DFT results

NbVC2 [No. 47] (3 + 3 superlattice) was studied in HSE06 hybrid DFT, where its mean density of states in a window of roughly ±0.4 eV centred on EF equals 0.372 states/eV per atom.

Within HSE06 hybrid DFT, Cd substituting for Sn (site 1 of 2) in Mn2FeSn3 [Cmmm] (1 in 18) is found to have a mean density of states in a window of roughly ±0.4 eV centred on EF of 0.338 states/eV per atom, a spin polarisation of the electronic states near the Fermi level of -2.27 %, a total spin moment per cell of 61.52 Bohr magnetons and a largest local magnetic moment (spin contribution) of 4.111 Bohr magnetons.